Simulation summary

## Ag$_{2}$O$_{5}$RuSc (space group C2/m)
r²SCAN results
cell volume V (108 atoms): 1464 Å³
volume per atom: 13.56 Å³

## orthorhombic Pt-Ag-Zn compound Pt$_{5}$AgZn$_{6}$ (space group Cmmm)
PBEsol results
cell volume V (24 atoms): 338.9 Å³

## tetragonal Ba$_{2}$O(O$_{2}$) (space group P4/nmm)
r²SCAN results
cell volume V (80 atoms): 1482 Å³

## monoclinic In$_{2}$Al$_{4}$N$_{3}$As$_{3}$ (space group Cm)
PBEsol results
cell volume V: 417.6 Å³
number of atoms in the cell: 24
volume per atom: 17.40 Å³

## rhombohedral BeZn$_{3}$Te$_{3}$S (space group R3m)
r²SCAN results
cell volume V (hexagonal axes, Z = 3): 586.6 Å³

## monoclinic W$_{2}$S$_{3}$Se (space group P2/m)
PBE+D3(BJ) results
cell volume V: 216.0 Å³
number of formula units Z: 2
volume per atom: 18.00 Å³

## hexagonal ErMn$_{3}$B$_{2}$ (erbium manganese boride) (space group P6/mmm)
r²SCAN results
cell volume V: 72.18 Å³
number of formula units Z: 1

## bismuth zinc oxyborate (Bi2ZnB2O7) (space group Pba2, No. 32)
LAK results
cell volume V: 603.4 Å³
number of formula units Z: 4

## hexagonal TeO$_{3}$ (space group P6$_{3}$22)
PET-OMat-S (machine-learned potential) results
cell volume V: 91.83 Å³
number of formula units Z: 2

## CeNH (space group F-43m)
PBEsol results
cell volume V (Z = 4): 155.5 Å³

## gamma-InSe (space group R3m)
optB88-vdW results
cell volume V (hexagonal axes, Z = 6): 369.7 Å³

## orthorhombic Au-In-Pd compound AuInPd$_{2}$ (space group Pmm2)
HSE06 results
cell volume V: 67.83 Å³
number of formula units Z: 1

## monoclinic Ca$_{2}$NiWO$_{6}$ (calcium nickel tungsten oxide) (space group P2$_{1}$/c)
HSE06 results
cell volume V: 229.3 Å³
number of formula units Z: 2
volume per atom: 11.47 Å³

## triclinic C$_{18}$H$_{14}$FNO$_{2}$ (space group P$\bar{1}$)
r²SCAN+rVV10 results
cell volume V: 671.0 Å³
number of formula units Z: 2

## hexagonal Ni$_{2}$P (nickel phosphide) (space group P$\bar{6}$2m)
r²SCAN results
cell volume V (9 atoms): 98.01 Å³

## triclinic Pm$_{15}$AsSe$_{8}$O$_{48}$ (space group P1)
r²SCAN results
cell volume V (Z = 1): 936.0 Å³

## YScF6 (space group P-3m1)
SevenNet-l3i5+D3(BJ) (machine-learned potential) results
cell volume V: 108.3 Å³
number of atoms in the cell: 8
volume per atom: 13.53 Å³

## CdZn2TeIBr3 (space group C2221)
r²SCAN results
cell volume V (32 atoms): 1078 Å³

## cubic Na3Sb (space group Fm-3m)
PBEsol results
cell volume V (Z = 4): 412.2 Å³

## orthorhombic ordered AlP$_{0.25}$As$_{0.75}$ (space group Amm2)
PET-MAD-S 1.6 (machine-learned potential) results
cell volume V: 357.1 Å³
number of atoms in the cell: 16
volume per atom: 22.32 Å³

## MnSeO3 (space group Pnma)
PET-OMat-S (machine-learned potential) results
remark: not the ground state
cell volume V (20 atoms): 258.0 Å³

## AlO(NO3) (space group Pnma)
r²SCAN results
cell volume V: 305.8 Å³
number of atoms in the cell: 24

## triclinic Cu$_{5}$InSe$_{4}$ (copper indium selenide) (space group P1)
r²SCAN+rVV10 results
cell volume V: 387.2 Å³
number of atoms in the cell: 20

## B2 TiRu (space group Pm-3m)
r²SCAN results
cell volume V (Z = 1): 28.82 Å³